Simulation summary

DFT-HSE06 gives Ce2PdPtP2 (P-6m2) a calculated electronic band gap of 0.00 eV. DFT-PBEsol predicts that SrLa2ZrO6 (R3) has a lowest optical phonon frequency at Γ (imaginary shown as negative) of 113.8 cm-1, a ⟨ε_∞⟩ of 4.448, an isotropically averaged refractive index n(λ → ∞) of 2.109 and a linear birefringence (e-ray index minus o-ray index) of -0.057. r2SCAN+U gives Li3Fe2(PO4)3 (R-3) a root-mean-square displacement of lithium along the c axis at 298 K of 0.147 Å, a root mean square atomic displacement (Li, ⊥ c, 298 K) of 0.104 Å, a root-mean-square displacement of iron along the c axis at 298 K of 0.072 Å, a root mean square atomic displacement (Fe, ⊥ c, 298 K) of 0.069 Å, a root-mean-square displacement of phosphorus along the c axis at 298 K of 0.069 Å and a root mean square atomic displacement (P, ⊥ c, 298 K) of 0.065 Å. DFT-HSE06 gives the Sb-O pair (Sb(Ge)–O(i)) in diamond-cubic Ge (Fd-3m) a pairing energy (Sb(Ge)⁺ + O(i)⁰ -> (Sb(Ge)–O(i))⁺, positive = bound) of 0.00 eV. DFT-PBEsol predicts that LaNaS2 (R3m) has a lowest optical phonon frequency at Γ (imaginary shown as negative) of 85.21 cm-1, a ⟨ε_∞⟩ of 5.239, an isotropically averaged refractive index n(λ → ∞) of 2.289 and a linear birefringence (e-ray index minus o-ray index) of -0.291. r2SCAN+U shifted to the HSE06 gap gives FeSe2O5 (C2/c) a zero-frequency electronic refractive index of 1.99, an ε_∞ of 3.97, a real part of the complex refractive index at 589 nm of 2.06, an optical birefringence (λ → ∞) of 0.251, a refractive-index anisotropy at 589 nm of 0.287 and a constringence of 18. r2SCAN+rVV10 gives GeSe (R-3m) an interband threshold energy E_ib of 0.62 eV, a total solar absorptance of an opaque surface of 58 %, a fraction of daylight transmitted by a 10-nm-thick film of 29 %, a hyperbolic spectral bandwidth Δ(ħω) of 0.00 eV and a mean interband ε″ (800–2500 nm) of 5.1. DFT-r2SCAN gives Bi2MgTiO6 (P1) a V_zz(Mg) of 0.71 ×10²¹ V/m², an electric field gradient asymmetry η at the magnesium nucleus of 0.81, an abs(C_Q) for Mg of 3.42 MHz, a highest NQR transition frequency for Mg of 0.932 MHz, a V_zz(Ti) of 3.13 ×10²¹ V/m² and an electric field gradient asymmetry η at the titanium nucleus of 0.26. r2SCAN+rVV10 predicts that GdPSe2S2 (P-1) has a ΔH_f of -1.10 eV/atom. DFT-HSE06 predicts that Ba3NiSb2O9 (P-3m1) has a max. abs. magnetic moment per Ni atom (within atomic spheres) of 1.74 μB. DFT-r2SCAN predicts that Nb2O5 (P2_12_12_1) (at 300 K) has a frequency below which phonons contribute 50% of κ_L of 52 cm-1 and a frequency below which phonons contribute 90% of κ_L of 176 cm-1. DFT-PBEsol gives ordered Sn0.5Ge0.5S0.5Te0.5 (R3m) a cell length a of 4.109 Å, a unit-cell parameter c of 20.51 Å, a ρ of 5.832 g/cm³, a nearest-neighbor distance averaged over all atoms of 2.787 Å, a shortest center-to-vertex distance in the S coordination polyhedron of 2.743 Å and a maximum first-shell S–neighbour separation r_max of 2.908 Å. r2SCAN+rVV10 predicts that Cs2Ge2S5 (C2/c) (at 300 K) has a 50% quantile of the κ_L-weighted phonon frequency distribution for a 100 nm grain size of 20 cm-1 and a 90% quantile of the κ_L-weighted phonon frequency distribution for a 100 nm grain size of 57 cm-1. DFT-r2SCAN gives the (0 0 1) surface of Hf2ZrN4 (Cmcm) (outermost layer half a plane of ZrN, subsurface N) a specific surface energy of 1.63 J/m^2. DFT (LDA) predicts that Mg3Ca (Pm-3m) has a mean atomic volume of 25.2 Å3/atom. DFT-r2SCAN gives CaAcRhZn (Amm2) an unscreened Drude plasma frequency ħω_p of 3.41 eV, a lowest of the three principal unscreened plasma energies of 2.75 eV, a lowest plasmon excitation energy of 11.34 eV, a plasmonic figure of merit −ε′/ε″ at 633 nm of 0.17, a total solar absorptance of an opaque surface of 41 % and a fraction of daylight transmitted by a 10-nm-thick film of 27 %.